Simulation summary

niobium disulfide [P4_2/mnm]; PET-OMAD-S (machine-learned potential); volume per atom: 19.6 A^3/atom
AlIn4P4Sb [Imm2], under biaxial strain of +3% in the (001) plane; MS0; volume per atom: 27.0 A^3/atom